HfIrSb [P-62m] was studied in rev-vdW-DF2, where its unit cell volume (9 atoms) equals 174.2 Å³ and its volume per atom equals 19.35 Å³.

Within optB88-vdW, La2CdSi [Pmmm] is found to have a unit cell volume (Z = 1) of 110.2 Å³ and a volume per atom of 27.55 Å³.

Within GGA-PBEsol, Ru2CoNi [P3m1] is found to have a unit cell volume of 48.28 Å³ and a number of formula units Z of 1.

Within r²SCAN, CdScInO4 [R3m] is found to have a unit cell volume (hexagonal axes, 21 atoms) of 288.2 Å³.

Within HSE12, Ti2NbSi2 [P4/mbm] is found to have a unit cell volume of 151.0 Å³ and a number of formula units Z of 2.

Within MS0, La2Y2Hf3 [Amm2] is found to have a unit cell volume (Z = 4) of 781.9 Å³.

Within r²SCAN+rVV10, NdTiTe3 [Pnma] is found to have a unit cell volume (40 atoms) of 1158 Å³.

CuInSbS4 [Imma] was studied in r²SCAN+D4, where its unit cell volume (28 atoms) equals 588.7 Å³ and its volume per atom equals 21.02 Å³.

TiFeRhPt [I-4m2] was studied in r²SCAN, where its unit cell volume (Z = 2) equals 113.4 Å³.

RbTbSe2 [R-3m] was studied in RPBE, where its unit cell volume (hexagonal axes, 12 atoms) equals 394.8 Å³.

Within GGA-PBE, Fe2W2O9 [I4/m] is found to have a unit cell volume (26 atoms) of 590.5 Å³.

ZrIr2 [Fd-3m] was studied in GGA-PBE, where its unit cell volume (Z = 8) equals 409.2 Å³.

Within r²SCAN, In5As3PSb [P1] is found to have a unit cell volume of 291.3 Å³ and a number of atoms in the cell of 10.

Within GGA-PBEsol, Ga2AlPAs2 [Pm] is found to have a unit cell volume (12 atoms) of 262.5 Å³ and a volume per atom of 21.88 Å³.

Within SG4, Ca3Hf2ZrSb6 [Cm] is found to have a unit cell volume of 655.4 Å³, a number of formula units Z of 2 and a volume per atom of 27.31 Å³.

Within SevenNet-0 (machine-learned potential), NaBiSeTe [R3m] is found to have a unit cell volume (hexagonal axes) of 367.0 Å³, a number of atoms in the cell of 12 and a volume per atom of 30.58 Å³.

Within PET-OMAD-S (machine-learned potential), hcp zinc [P6_3/mmc] is found to have a unit cell volume of 28.31 Å³ and a number of atoms in the cell of 2.

Within PET-MAD-S 1.6 (machine-learned potential), Li2CdSnSeSTe2 [Cm] is found to have a unit cell volume (16 atoms) of 453.6 Å³.

Tl3TiCl7 [Cm] was studied in r²SCAN+rVV10, where its unit cell volume equals 630.5 Å³, its number of atoms in the cell equals 22 and its volume per atom equals 28.66 Å³.

Within r²SCAN+rVV10, SnSbAs [P4/nmm] is found to have a unit cell volume (6 atoms) of 152.6 Å³ and a volume per atom of 25.44 Å³.

Within MACE-MPA-0 (machine-learned potential), NiCuAl [P3m1] is found to have a unit cell volume of 37.30 Å³, a number of atoms in the cell of 3 and a volume per atom of 12.43 Å³.

NiFe4S4 [Cmcm] was studied in r²SCAN+rVV10, where its unit cell volume (Z = 4) equals 601.2 Å³ and its volume per atom equals 16.70 Å³.

LaYIr2Zn [Pmmn] was studied in r²SCAN, where its unit cell volume equals 419.9 Å³ and its number of formula units Z equals 4.

WAs6O12 [R-3] was studied in r²SCAN, where its unit cell volume (hexagonal axes, 57 atoms) equals 1028 Å³.